Calculated properties

[r²SCAN] NaCu₃Zr₂O₆ [C2/m, no. 12]: magnetic moment per formula unit = 0.00 μB
[PBE+U] MgNi2O3 [Immm]: net magnetic moment = 0.00 μB/formula unit
[r²SCAN] Cs2PbCuF6 [I4/mmm]: magnetic moment = 0.00 μB per formula unit
[r²SCAN+rVV10] BaBe₂(BO₃)F₃ [P6₃, no. 173]: magnetic moment per formula unit = 0.00 μB
[r²SCAN] RaPtO₃ [P6₃mc, no. 186]: net moment = 0.00 μB per formula unit
[r²SCAN] Cs₂LiAl₃F₁₂ [R-3m, no. 166]: magnetic moment = 0.00 μB/formula unit
[r²SCAN] Sr₂HgGe [Fm-3m, no. 225]: net moment = 0.00 μB/formula unit
[r²SCAN+U] CaNp(PO₄)₂ [C2, no. 5]: net moment = 3.0 μB per formula unit